La2MgAl3 (R-3m) was studied in r2SCAN meta-GGA, where its unit-cell volume (hexagonal axes) equals 423.2 Å³ and its number of atoms in the cell equals 18.
Within r2SCAN+rVV10, Sr₂HfS₄ (Pbam) is found to have a unit-cell volume of 344.8 Å³ and a number of atoms in the cell of 14.
Sn3S5Te (P31m) was studied in rev-vdW-DF2, where its unit-cell volume equals 223.0 Å³ and its number of formula units Z equals 1.
Within RPBE, AgCu₂Al (P3̄m1) is found to have a cell volume (4 atoms) of 59.96 Å³ and a volume per atom of 14.99 Å³.
Within MACE-MPA-0+D3(BJ) (machine-learned potential), Ba₂MoO₅ (I4mm) is found to have a cell volume V of 301.2 Å³ and a number of formula units Z of 2.
In₂O₃ (P3̄m1) was studied in r2SCAN meta-GGA, where its cell volume equals 61.70 Å³ and its number of formula units Z equals 1.
In2GaSb3 (I-4m2) was studied in DFT (PBE), where its unit cell volume (Z = 2) equals 407.8 Å³.
PtTe (P63/mmc) was studied in r2SCAN meta-GGA, where its cell volume V (4 atoms) equals 87.51 Å³ and its volume per atom equals 21.88 Å³.
NbMnC (P6̄2m) was studied in r2SCAN meta-GGA, where its cell volume equals 93.64 Å³, its number of atoms in the cell equals 9 and its volume per atom equals 10.40 Å³.
c-Si was studied in DFT (PBE), where its unit cell volume equals 164.1 Å³, its number of atoms in the cell equals 8 and its volume per atom equals 20.52 Å³.
ordered AlP₀.₆As₀.₄ (R3m) was studied in MACE-MPA-0 (machine-learned potential), where its unit-cell volume (hexagonal axes, 30 atoms) equals 651.3 Å³ and its volume per atom equals 21.71 Å³.
Within r2SCAN meta-GGA, La2Pd4Zn3Al (P-4m2) is found to have a unit-cell volume (10 atoms) of 193.7 Å³.
CdCo3O4 (Pm) was studied in DFT (PBE) (remark: not the ground state), where its volume of the conventional unit cell equals 103.8 Å³ and its number of atoms in the cell equals 8.
Within r2SCAN+U, CsCoMn₂O₆ (P3̄1m) is found to have a unit cell volume (Z = 1) of 149.0 Å³.
Within MACE-MPA-0 (machine-learned potential), Ta₂NbRu₃ (P4/mmm) is found to have a volume of the conventional unit cell of 96.90 Å³ and a number of formula units Z of 1.
Ga2Al3P5 (Cm) was studied in r2SCAN meta-GGA, where its cell volume V equals 407.7 Å³ and its number of atoms in the cell equals 20.